* Li3LuAs2 in P-3m1, trigonal: DFT-r2SCAN effective mass of electrons 0.33 m_0